First-principles data

According to r2SCAN, SrOsTeO6 (P312, trigonal) has a formation energy from the elements of -1.7 eV atom⁻¹.

According to r2SCAN with the coupling to phonons, Sc2Os3Al (P6_3/mmc, hexagonal) has an electronic specific heat coefficient γ calculated with r2SCAN of 22.70 mJ/(mol K²).

At the r2SCAN+rVV10 level, melt-quenched amorphous (SnO2)0.726(In2O3)0.117(ZnO)0.156 (remark: a learned potential made the glass) shows an average Born dynamical charge of indium of 3.34 e, an average Born dynamical charge of oxygen of -2.09 e, an average Born dynamical charge of tin of 4.08 e and an average Born dynamical charge of zinc of 2.19 e.

At the r2SCAN level, Mg_Ti–Nb_Ti in anatase TiO2 (remark: the host may rearrange around Mg_Ti–Nb_Ti(+1)) shows a transition level ε(+/-) measured from the VBM of 0.23 eV.

According to r2SCAN+rVV10, hexagonal Mg(0001) on top of cubic SrHg(110), fit 2 has a work of interfacial separation of 1.26 J/m2, a shortest interatomic distance across the interface of 2.94 angstrom and a Φ(film) − Φ(substrate) of 1.02 eV.

At the SCAN+rVV10 level, V_Ru[0] in K2PtCl6-type K2RuBr6 (periodic cell with 36 atoms) (remark: doubtful: the run may have ended in a false, metastable or unconverged electronic or spin state) shows a DOS within ~0.4 eV of E_F of 0.770 states/eV per atom, a near-E_F spin polarization of -31.04 %, a net μ_spin per cell of 7.74 Bohr magnetons and a largest local spin magnetic moment μ_spin of 1.783 Bohr magnetons.

At the r2SCAN+rVV10 shifted to the HSE06 gap level, SrPbGeS4 (P2_1/m, monoclinic) shows a refractive index for 589 nm light polarised at an angle of 4° to the a-axis of 2.65, a b-axis refractive index at 589 nm of 2.66 and a n (λ = 589 nm, E nearly ⊥ ab) of 2.76.

According to HSE06, Zr6FeIn2 (P-62m, hexagonal) has a volume of 21 Å³ per atom.

At the MACE-MPA-0 (machine-learned potential) level, IrPtSi2 (Pmc2_1, orthorhombic) (SL with (m, n) = (3, 3)) shows a volume of 15 Å³ per atom.

At the DD-RSH-CAM level, V_Sb in BiSnSbO6 (P312, trigonal) (remark: further charges may be stable) shows a transition level ε(0/-) measured from the VBM of 0.99 eV, a transition level ε(0/-) measured down from the CBM of 3.22 eV, a transition level ε(-/2-) measured from the VBM of 1.41 eV, a transition level ε(-/2-) measured down from the CBM of 2.80 eV, a transition level ε(2-/5-) measured from the VBM of 1.90 eV and a transition level ε(2-/5-) measured down from the CBM of 2.31 eV.

According to r2SCAN+rVV10 with HSE06 band edges, Te on Cd's site in MgCdTe2 (Pmc21) (in the growth that favours it most) has a defect formation energy at the valence band maximum (q = +2) of 0.69 eV, a defect formation energy at the valence band maximum (q = +1) of 0.98 eV, a defect formation energy at the valence band maximum (q = 0) of 1.58 eV, a defect formation energy at the valence band maximum (q = -1) of 3.27 eV and a defect formation energy at the valence band maximum (q = -2) of 4.75 eV.

According to r2SCAN+rVV10, GdCl2 (P63/mmc) has a calculated difference between the minimum direct gap and the fundamental band gap of the freestanding monolayer of 0.80 eV, a monolayer ionization potential of 4.61 eV, a vacuum potential step across an isolated monolayer of 0.00 eV, a calculated band gap increase from bulk to freestanding monolayer of 0.32 eV and a net sheet magnetisation of a free-standing layer of 66.4 μB per nm².

According to r2SCAN+rVV10, Zn3WO6 (R3, rhombohedral) has a shear elastic modulus of 53 GPa and a Young's modulus of elasticity of 143 GPa.

At the r2SCAN+U level, BiZnCrO5 (P2_1/c, monoclinic) shows a hole mass m_h at 5 degrees from [10−1] of 3.0 m_0, a m_h* along b of 9.0 m_0 and a hole mass m_h at 20 degrees from [101] of 9.8 m_0.

According to r2SCAN+rVV10 with HSE06 band edges, delafossite CuCrO2(1-102) on top of c-BN(110) has a valence-band edge of the film above that of the substrate of 1.93 eV and a conduction-band edge of the film above that of the substrate of -0.605 eV.

At the r2SCAN level, Nb4Ir5Ga (Pmmm, orthorhombic) shows an Ir–Ga nearest-neighbor distance of 2.74 angstrom, a nearest-neighbour Ir–Ir distance of 2.74 angstrom and a Nb–Ir nearest-neighbor distance of 2.76 angstrom.

At the r2SCAN level, Ca5Al3 (I4/mcm) shows a resistivity × MFP, worst axis of 39.0 ×10⁻¹⁶ Ω m² and a current spin polarization of 14 %.

According to r2SCAN+rVV10, Ca5Sn2Sb6 (Pbam, orthorhombic) has a Sb 5p-band center vs. VBM (occupied states) of -2.35 eV.

At the r2SCAN level, Ni3Si (P6_3/mmc, hexagonal) shows a bulk modulus of 240 GPa.

According to r2SCAN, TaMoCo5Ru (P4/mmm) (remark: doubtful: a missing or small moment may come from starting with too little spin, or none) has a DOS within ~0.2 eV of E_F of 0.708 states/eV per atom.

According to r2SCAN, Fe3CoPd12 (P4/mmm, tetragonal) has a current spin polarization of 62 %.

At the r2SCAN+rVV10 level, delafossite AgInO2 (R-3m, rhombohedral) shows a mass per unit volume of 7.26 g cm⁻³, a decomposition energy ΔE_d (compound minus competing phases) of -22 meV/atom and a cohesive energy E_c of 4.15 eV atom⁻¹.

According to r2SCAN with HSE06 band edges, Se_O in BiCuOSe (P4/nmm, tetragonal) (defect formation energy minimized over growth conditions) has a defect formation energy at mid-gap of 2.46 eV.

According to LDA (VWN), Ti2Ru3Bi2 (R3m, rhombohedral) has a calculated energy band gap of 0.3 eV.

At the PET-OMat-S (machine-learned potential) level, Nb8CuNi3In12 (R-3m, rhombohedral) shows an elastic stiffness constant C44 of 71.83 GPa, a VRH Poisson's ratio of 0.284, a v_L (polycrystal) of 4.851 km s⁻¹, a transverse sound velocity v_t of the polycrystalline aggregate of 2.666 km s⁻¹ and a Debye temperature from elastic constants of 333.1 K.

According to r2SCAN with HSE06 band edges, Se_Al in chalcopyrite AgAlSe2 (I-42d, tetragonal) has a ZPL energy for hole capture by the -1 charge state of 1.22 eV, a lattice relaxation energy for hole capture by the -1 charge state of 0.23 eV, an average phonon energy for hole capture in charge state -1 of 22 meV, a classical NMP hole-capture barrier (initial charge state -1) of 1.07 eV, a PL peak position for radiative hole capture by the -1 charge state of 0.99 eV and an emission FWHM at 300 K for hole capture in charge state -1 of 0.26 eV.

According to r2SCAN, Au4GeBi (F-43m, cubic) has an interband part of Im ε(ω) at a photon energy of 3 eV of 22 and an interband part of Im ε(ω) at a photon energy of 5 eV of 6.7.

At the r2SCAN with HSE06 band edges level, O on F's site in BaTiF6 (R-3m) shows a transition level ε(0/-) measured from the VBM of 3.48 eV and a transition level ε(0/-) measured down from the CBM of 3.23 eV.

According to r2SCAN, Ba3SbP (P2_1/c, monoclinic) has a rate of change of band-gap energy with temperature at 300 K of -0.49 meV/K, a band gap ZPR of -117 meV, a ΔE_g at 300 K relative to the static-lattice gap of -216 meV, a thermal shift of the energy gap on going from 0 to 300 K of -99 meV and an average high-frequency dielectric constant ε_∞ of 8.60.

According to r2SCAN, MnAu3Zn4 (C2/m, monoclinic) has a volume of 16 Å³ per atom.

According to PBEsol0, AlPS3Se (P1, triclinic) (-0.8% equibiaxial strain in (001)) has a calculated lowest direct band-gap energy E_dir of 3.913 eV.

According to optB88-vdW, Al8PAs3Sb4 (C2, monoclinic) (uniaxial [010] strain of +1.5%, laterally clamped) has a calculated lowest direct band-gap energy E_dir of 1.471 eV.